{"formula": "PdZnLa2O6", "sg": "P21/c", "case": "nitrogen dopant on an oxygen site (N(O)), position 4e, fractional coordinates 0.26, 0.71, 0.04, with the crystal's decomposition phases as atomic reservoirs", "xc": "r²SCAN with HSE06 band edges", "formation energy at the VBM for charge state +1 [eV]": 3.15, "formation energy at the VBM for charge state 0 [eV]": 4.49, "formation energy at the VBM for charge state -1 [eV]": 6.50}